At the r²SCAN level, La2Ni2In in Cmmm shows a real permittivity ε′ at 633 nm of -3.9 and an imaginary part of the dielectric function at 633 nm of 21.

At the HSE06 with spin–orbit coupling level, negative charge carriers (e⁻) in ordered HgTe₀.₇₅S₀.₂₅ in No. 115 shows an absolute Seebeck coefficient S(T = 300 K) at doping level N = 1e+18 cm⁻³ of -104 uV/K and an absolute Seebeck coefficient S(T = 300 K) at doping level N = 1e+19 cm⁻³ of -54 uV/K.